DFT results

## Ba2CdBr6 (space group P21/c), at 300 K
r2SCAN+rVV10 results
frequency at 50% cumulative lattice thermal conductivity: 21 1/cm
frequency at 90% cumulative lattice thermal conductivity: 73 1/cm